DFT results

AlTiNbO6 (space group P42nm) by DFT (r2SCAN) -> orientationally averaged clamped-ion permittivity 5.57